Calculated properties

* SnSi2O6 [C2/c, no. 15]: r2SCAN nearest-neighbour bond length d(Si–O) 1.60 angstrom, nearest-neighbour bond length d(Sn–O) 1.97 angstrom
* Hf8Si [I4/mmm, no. 139]: r2SCAN nearest-neighbour bond length d(Hf–Si) 3.03 angstrom, d_NN(Hf–Hf) 3.04 angstrom
* hexagonal perovskite WCr2Ba3O9: r²SCAN+U nearest-neighbour bond length d(W–O) 1.93 angstrom, nearest-neighbour bond length d(Cr–O) 1.95 angstrom, nearest-neighbour bond length d(Ba–O) 2.76 angstrom
* PbNa4Ge2Te6 [C2, no. 5]: r²SCAN+rVV10 d_NN(Ge–Ge) 2.45 angstrom, nearest-neighbour bond length d(Ge–Te) 2.58 angstrom, nearest-neighbour bond length d(Na–Te) 3.21 angstrom, nearest-neighbour bond length d(Pb–Te) 3.27 angstrom